Calculations on Zr₆Li₆HCl₁₈ (space group P1) with r2SCAN yield a Bader volume averaged over Li sites of 3.8 Å³, a Bader volume averaged over Zr sites of 15.1 Å³, a Bader volume averaged over H sites of 5.8 Å³ and a Bader volume averaged over Cl sites of 29.8 Å³.
Calculations on Fe4BiSb12 (space group Im-3) with r2SCAN yield a Bader volume averaged over Fe sites of 13.6 Å³, a Bader volume averaged over Bi sites of 27.9 Å³ and a Bader volume averaged over Sb sites of 26.5 Å³.
With r2SCAN, we obtain for Ga₄InZn₃La₂ (space group P4̄m2) a Bader volume averaged over La sites of 23.4 Å³, a Bader volume averaged over Zn sites of 17.6 Å³, a Bader volume averaged over In sites of 22.7 Å³ and a Bader volume averaged over Ga sites of 20.4 Å³.
Calculations on Al₆Au₂Ca₂Si₃ (space group I4mm) with r2SCAN yield a Bader volume averaged over Ca sites of 14.1 Å³, a Bader volume averaged over Au sites of 36.7 Å³, a Bader volume averaged over Al sites of 8.8 Å³ and a Bader volume averaged over Si sites of 30.5 Å³.
With r2SCAN+rVV10, we obtain for C₁₈H₁₅NO₃ (space group P1̄) a Bader volume averaged over C sites of 10.1 Å³, a Bader volume averaged over H sites of 6.1 Å³, a Bader volume averaged over O sites of 16.2 Å³ and a Bader volume averaged over N sites of 12.9 Å³.
With r2SCAN+rVV10, we obtain for La₆Sb₅Se (space group C2/m) a Bader volume averaged over La sites of 24.3 Å³, a Bader volume averaged over Sb sites of 44.3 Å³ and a Bader volume averaged over Se sites of 36.8 Å³.
With r2SCAN+rVV10, we obtain for Sn₂Cs₃Br₇ (space group I4/mmm) a Bader volume averaged over Cs sites of 42.1 Å³, a Bader volume averaged over Sn sites of 21.8 Å³ and a Bader volume averaged over Br sites of 42.4 Å³.
With r2SCAN, we obtain for K₃Nb₃O₁₂B₂ (space group P31m) a Bader volume averaged over K sites of 18.2 Å³, a Bader volume averaged over Nb sites of 8.9 Å³, a Bader volume averaged over B sites of 1.8 Å³ and a Bader volume averaged over O sites of 15.0 Å³.
With r2SCAN, we obtain for MgTaNbO6 (space group P21212) a Bader volume averaged over Mg sites of 4.7 Å³, a Bader volume averaged over Ta sites of 9.2 Å³, a Bader volume averaged over Nb sites of 9.2 Å³ and a Bader volume averaged over O sites of 13.2 Å³.
Calculations on ZnAuTi (space group P6̄m2) with r2SCAN yield a Bader volume averaged over Ti sites of 11.3 Å³, a Bader volume averaged over Au sites of 22.5 Å³ and a Bader volume averaged over Zn sites of 14.6 Å³.
With r2SCAN, we obtain for AuCo₈Zr₃ (space group P3m1) a Bader volume averaged over Zr sites of 13.3 Å³, a Bader volume averaged over Co sites of 13.1 Å³ and a Bader volume averaged over Au sites of 19.8 Å³.
With r2SCAN, we obtain for NaGe3P3 (space group Pmc21) a Bader volume averaged over Na sites of 10.4 Å³, a Bader volume averaged over Ge sites of 20.8 Å³ and a Bader volume averaged over P sites of 28.9 Å³.
Calculations on Ti2Rh3Ge (space group Cmmm) with r2SCAN yield a Bader volume averaged over Ti sites of 9.2 Å³, a Bader volume averaged over Rh sites of 17.9 Å³ and a Bader volume averaged over Ge sites of 14.4 Å³.
With r2SCAN, we obtain for Be₂BO₃F (space group R3̄c) a Bader volume averaged over Be sites of 1.3 Å³, a Bader volume averaged over B sites of 1.6 Å³, a Bader volume averaged over O sites of 15.8 Å³ and a Bader volume averaged over F sites of 16.4 Å³.
With r2SCAN+rVV10, we obtain for C₁₉H₁₄Cl₂O₂ (space group P1̄) a Bader volume averaged over C sites of 10.4 Å³, a Bader volume averaged over H sites of 6.0 Å³, a Bader volume averaged over O sites of 13.4 Å³ and a Bader volume averaged over Cl sites of 31.2 Å³.
With r2SCAN, we obtain for Al₄AuCu₃Y₂ (space group P4̄m2) a Bader volume averaged over Y sites of 16.1 Å³, a Bader volume averaged over Cu sites of 23.8 Å³, a Bader volume averaged over Au sites of 29.3 Å³ and a Bader volume averaged over Al sites of 10.8 Å³.
With r2SCAN, we obtain for YbIn2 (space group P63/mmc) a Bader volume averaged over Yb sites of 19.0 Å³ and a Bader volume averaged over In sites of 29.8 Å³.
With r2SCAN, we obtain for AlAg₃Y (space group P2₁/m) a Bader volume averaged over Y sites of 16.3 Å³, a Bader volume averaged over Ag sites of 22.9 Å³ and a Bader volume averaged over Al sites of 12.8 Å³.
Calculations on Fe4Ti2O9 (space group P1) with r2SCAN+U yield a Bader volume averaged over Fe sites of 8.6 Å³, a Bader volume averaged over Ti sites of 7.0 Å³ and a Bader volume averaged over O sites of 12.0 Å³.
Calculations on La2NiAu (space group Pmn21) with r2SCAN yield a Bader volume averaged over La sites of 24.1 Å³, a Bader volume averaged over Ni sites of 23.3 Å³ and a Bader volume averaged over Au sites of 29.9 Å³.
Calculations on Ni₂SrGe₂ (space group I4/mmm) with r2SCAN yield a Bader volume averaged over Sr sites of 17.8 Å³, a Bader volume averaged over Ni sites of 15.0 Å³ and a Bader volume averaged over Ge sites of 20.7 Å³.
With r2SCAN+rVV10, we obtain for Cs₆At₂Br₃ (space group C2/m) a Bader volume averaged over Cs sites of 47.1 Å³, a Bader volume averaged over At sites of 70.8 Å³ and a Bader volume averaged over Br sites of 50.5 Å³.
With r2SCAN, we obtain for PdCs₂H₄F₁₀ (space group P2₁/c) a Bader volume averaged over Cs sites of 34.6 Å³, a Bader volume averaged over Pd sites of 10.4 Å³, a Bader volume averaged over H sites of 1.0 Å³ and a Bader volume averaged over F sites of 16.5 Å³.
Calculations on molybdenum diboride (MoB₂) (space group P6₃/mmc) with r2SCAN yield a Bader volume averaged over Mo sites of 12.1 Å³ and a Bader volume averaged over B sites of 7.6 Å³.
With r2SCAN+U, we obtain for PuRb₄O₅ (space group I4/m) a Bader volume averaged over Rb sites of 27.1 Å³, a Bader volume averaged over Pu sites of 13.7 Å³ and a Bader volume averaged over O sites of 17.3 Å³.
With r2SCAN, we obtain for Ir₂NiYB (space group P4/mmm) a Bader volume averaged over Y sites of 12.8 Å³, a Bader volume averaged over Ni sites of 12.4 Å³, a Bader volume averaged over Ir sites of 19.5 Å³ and a Bader volume averaged over B sites of 6.5 Å³.
Calculations on Lu₂Ba₃O₅Se (space group P4/mmm) with r2SCAN yield a Bader volume averaged over Ba sites of 24.8 Å³, a Bader volume averaged over Lu sites of 12.5 Å³, a Bader volume averaged over O sites of 15.3 Å³ and a Bader volume averaged over Se sites of 39.9 Å³.
With r2SCAN, we obtain for Ni₂ThB₂C (space group I4/mmm) a Bader volume averaged over Th sites of 18.8 Å³, a Bader volume averaged over Ni sites of 11.8 Å³, a Bader volume averaged over B sites of 6.7 Å³ and a Bader volume averaged over C sites of 12.9 Å³.
With r2SCAN, we obtain for TiZr₈ (space group I4/mmm) a Bader volume averaged over Zr sites of 23.2 Å³ and a Bader volume averaged over Ti sites of 18.2 Å³.
With r2SCAN+U, we obtain for CsRb2UO4 (space group C2/m) a Bader volume averaged over Cs sites of 32.3 Å³, a Bader volume averaged over Rb sites of 26.5 Å³, a Bader volume averaged over U sites of 16.5 Å³ and a Bader volume averaged over O sites of 16.4 Å³.
With r2SCAN, we obtain for Pt₆Ca₃Si₂ (space group Im3̄m) a Bader volume averaged over Ca sites of 13.7 Å³, a Bader volume averaged over Pt sites of 22.3 Å³ and a Bader volume averaged over Si sites of 13.2 Å³.
Calculations on Rh₈CoFe₂ (space group C2/m) with r2SCAN yield a Bader volume averaged over Fe sites of 10.1 Å³, a Bader volume averaged over Co sites of 10.4 Å³ and a Bader volume averaged over Rh sites of 14.5 Å³.